formula  space group  functional  states at the Fermi level [per eV per atom]
PdLi2Sb  F-43m, no. 216  DFT (r2SCAN)  0.31
HfZr6Nb  Amm2  DFT (r2SCAN)  0.86
Fe3Ti3Ge2Si  P-62m, no. 189  DFT (r2SCAN)  0.50
TmSnGe  Cmcm  DFT (r2SCAN)  0.39
Ca2AgZn4Ge3  P-4m2  DFT (r2SCAN)  0.25
Pd6Ni2Fe  P-3, no. 147  DFT (r2SCAN)  0.67
In2EuAs2  P63/mmc, no. 194  r²SCAN+rVV10  0.021
Au2AgMn  Fm-3m, no. 225  DFT (r2SCAN)  0.30
Ga3V4Nb2N3  C2/c, no. 15  DFT (r2SCAN)  0.43
NbTaSe  P4/nmm, no. 129  r²SCAN+rVV10  0.57
RbMnNpS4  P21/m  r²SCAN+rVV10  0.13
Mg3Rh2Ga3  Cmcm  DFT (r2SCAN)  0.44
In2AuLa  Cmcm, no. 63  DFT (r2SCAN)  0.43
Pd3TiZr2  Imma, no. 74  DFT (r2SCAN)  0.80
Ni2RuZn  P4/mmm  DFT (r2SCAN)  0.68
CsPdHg3  Pm-3m  DFT (r2SCAN)  0.36
Ti2CuSe4  C2/m, no. 12  DFT (r2SCAN)  0.53
Pt6Ge2Si  P-62m, no. 189  DFT (r2SCAN)  0.21
Au4Zr  Pnma, no. 62  DFT (r2SCAN)  0.36
Ga2AuPtY  P4/nmm, no. 129  DFT (r2SCAN)  0.45
In5Zn3Ba2  Ibam, no. 72  DFT (r2SCAN)  0.38
Au4IrSc5  P4/mmm, no. 123  DFT (r2SCAN)  0.60
Ni2AuAl  P4/mmm  DFT (r2SCAN)  0.27
YPd5Ag2  I4/mmm  DFT (r2SCAN)  0.33